First-principles data

- trigonal NbS₈WZr₂ (No. 156): r2SCAN+D3(BJ) calculated VBM–CBM gap 0.00 eV